First-principles data

Within r2SCAN with spin–orbit coupling, holes in BiInTe (Pnma) (remark: The undoped crystal's own electrons and holes change the coefficient by 10 μV/K or more up to 10¹⁹ per cm³ at 600 K and up to 10²⁰ at 900 K, and the second set's often at heavier doping and lower temperature too. Those values, of which some even have their sign reversed, hang on the gap, and on giving electrons and holes the same relaxation time. r2SCAN usually makes a gap too narrow. HSE06 gives these bands a gap of 0.37 eV) is found to have a Seebeck coefficient S at T = 900 K and doping concentration 1e+18 cm⁻³ of -93 μV/K, a Seebeck coefficient S at T = 900 K and doping concentration 1e+20 cm⁻³ of 203 μV/K and a Seebeck coefficient S at T = 900 K and doping concentration 1e+21 cm⁻³ of 68 μV/K.
cubic Mg3ZnO4 (No. 221) (temperature: 300) was studied in r²SCAN, where its r2SCAN-BTE phonon thermal conductivity at room temperature, maximised over all directions equals 22.72 W/m-K, its isotopically pure average lattice thermal conductivity at room temperature (r2SCAN, BTE) equals 23.59 W/m-K, its four-phonon scattering fraction for heat-carrying modes at room temperature from the Boltzmann transport equation with r2SCAN equals 10.0 %, its Λ50 at room temperature (phonon BTE, r2SCAN) equals 139.9 nm, its a-axis lattice thermal conductivity at room temperature (r2SCAN, phonon BTE) equals 22.72 W/m-K and its phonon thermal conductivity along b at room temperature from r²SCAN Boltzmann transport calculations equals 22.72 W/m-K.
Within PBEsol, SiGe2 (P-3m1) is found to have an average volume per atom of 22 Å^3/atom.
Within r²SCAN, orthorhombic Li2Sr3Si2 (No. 57) is found to have an average volume per atom of 27 Å^3/atom.
tetragonal Zn2SnSe4 (No. 121) (calculated at 600 K) was studied in r2SCAN+rVV10, where its median free path of the heat carriers equals 35 nm, its median group velocity of heat-carrying phonons equals 1.9 km/s and its median relaxation time τ of the heat carriers equals 17 ps.
Ga4As3P (P-43m) (at 300 K) was studied in r²SCAN, where its 50% thermal conductivity accumulation frequency equals 52 cm⁻¹ and its 90% thermal conductivity accumulation frequency equals 113 cm⁻¹.
tetragonal LaPdAgAl2 (No. 129) was studied in r²SCAN, where its absolute value of the nuclear quadrupole coupling constant of palladium equals 46.0 MHz, its highest Pd NQR frequency equals 13.8 MHz, its Vzz at the Ag nucleus equals 1.40 ×10²¹ V/m² and its (Vxx − Vyy)/Vzz at the Ag site equals 0.00.
P63/mmc AuSn(10-10) on I-42d AgInSe2(101) was studied in r2SCAN+rVV10 with HSE06 band edges (remark: this method failed a lab check: a barrier's change between two metals on one substrate), where its Schottky barrier to the conduction band equals -0.0923 eV and its Schottky barrier to the valence band equals 0.975 eV.
Within HSE06, orthorhombic YAlS3 (No. 40) is found to have a calculated VBM–CBM gap of 3.3 eV.
tetragonal Fe2NiAl4 (No. 139) was studied in r²SCAN, where its imaginary part of the interband dielectric function at 0.5 eV equals 35, its imaginary part of the interband dielectric function at 0.75 eV equals 42, its imaginary part of the interband dielectric function at 1 eV equals 51, its imaginary part of the interband dielectric function at 1.25 eV equals 53, its imaginary part of the interband dielectric function at 1.5 eV equals 37 and its imaginary part of the interband dielectric function at 2 eV equals 20.
orthorhombic Cs2MoS4 (No. 62) was studied in r2SCAN+rVV10, where its closest Mo–S contact distance equals 2.18 Å and its closest Cs–S contact distance equals 3.44 Å.
Within r2SCAN+rVV10, orthorhombic GeOF2 (No. 52) is found to have a C44 of 8.3 GPa, a C55 of 11.2 GPa and a C66 of 9.4 GPa.
P63/mmc AuSn(10-10) on Ibam SiSe2(010), fit 4 was studied in r2SCAN+rVV10, where its shortest interfacial contact distance equals 3.45 Å and its interface dipole Δ equals 0.0591 eV.
Within r2SCAN+rVV10 shifted to the HSE06 gap, orthorhombic Na4Ba3P4 (No. 71) is found to have a refractive index n (λ → ∞) of 2.70, a high-frequency dielectric constant of 7.31, a refractive index n (λ = 589 nm) of 3.12, a zero-frequency electronic birefringence Δn(0) of 0.118, a refractive-index anisotropy at 589 nm of 0.089 and a photon energy hν at the 1 per micron onset of direct absorption of 1.61 eV.
Within r²SCAN, L21 Co2NbAl is found to have a shear modulus G of 111 GPa, an elastic modulus of 281 GPa, a negative ratio of transverse to axial strain of 0.27, a crystal density of 7.55 g/cm3, a modulus of hydrostatic compression of 201 GPa and a universal elastic anisotropy index of 0.29.
4H-SiC with an a-In2Ti2O7 overlayer was studied in r2SCAN with hybrid band edges (remark: a learned potential made the glass), where its valence band discontinuity (barrier for holes) equals 2.097 eV.
Within r²SCAN, cubic SrMoS3 (No. 221) (at 6 GPa) is found to have an average volume per atom of 20 Å^3/atom.
Within SCAN+rVV10, zinc-blende CdTe (F-43m) (+1.5% uniaxial strain along [110]) is found to have a strain energy of 0.534 meV/atom and a uniaxial tensile stress (negative in compression) of 0.416 GPa.
Within r²SCAN, monoclinic Ba2Cu3VS6 (No. 15) is found to have a dω/dP of the highest-frequency phonon of 5.3 cm-1/GPa, a Gruneisen parameter of the highest phonon mode of 0.43, a min. Grüneisen γ (modes ≥ 50 cm-1) of 0.28 and a bulk modulus B of 39 GPa.
Within r²SCAN, beta′-NbRu is found to have an imaginary part of the interband dielectric function at 0.5 eV of 22, an imaginary part of the interband dielectric function at 0.75 eV of 22, an imaginary part of the interband dielectric function at 1 eV of 27, an imaginary part of the interband dielectric function at 1.25 eV of 24, an imaginary part of the interband dielectric function at 1.5 eV of 24 and an imaginary part of the interband dielectric function at 2 eV of 26.
C30H14CuF8O4 (P-1) was studied in r2SCAN+rVV10, where its average volume per atom equals 10 Å^3/atom.
Within r2SCAN+rVV10, monoclinic NbPdTe2 (No. 14) is found to have an average Bader volume per Pd atom of 17.8 Å3, an average Bader volume per Nb atom of 15.3 Å3 and an average Bader volume per Te atom of 32.5 Å3.
orthorhombic Pd6PtAu2Cd9 (No. 65) was studied in r²SCAN, where its ΔHf equals -0.4 eV atom⁻¹.
Within r²SCAN, monoclinic Mn2Au5 (No. 12) is found to have a C46 of -2.9 GPa.
Within PBEsol, tetragonal MgLi2SnS4 (No. 121) is found to have a ΔHf of -1.1 eV atom⁻¹.
cubic TiNiSb (No. 216) was studied in r²SCAN, where its imaginary part of the interband dielectric function at 0.5 eV equals 38, its imaginary part of the interband dielectric function at 0.75 eV equals 12, its imaginary part of the interband dielectric function at 1 eV equals 5.4, its imaginary part of the interband dielectric function at 1.25 eV equals 4.0, its imaginary part of the interband dielectric function at 1.5 eV equals 5.8 and its imaginary part of the interband dielectric function at 2 eV equals 11.
Within r²SCAN, monoclinic Cs3Rb2OsO6 (No. 12) is found to have an absolute local spin moment on Os including SOC of 0.38 μ_B and a total spin moment (SOC included) of 0.93 μB per formula unit.
Within SevenNet-l3i5 (machine-learned potential), orthorhombic TiTe3Se (No. 40) (lattice fixed to that of HfTe3Se) is found to have an incompressibility of 12 GPa.
Within r²SCAN, hexagonal NdAgSn (No. 186) is found to have a product of resistivity and electron mean free path along the least favourable axis of 164 ×10⁻¹⁶ Ω m².
Within r²SCAN, monoclinic NaZn3F7 (No. 15) is found to have an average volume per atom of 12 Å^3/atom.
Within r²SCAN, orthorhombic Co4RhIr (No. 71) is found to have a ΔHf of 0.0 eV atom⁻¹.
Within r²SCAN, orthorhombic VOsB4 (No. 51) is found to have an average volume per atom of 9 Å^3/atom.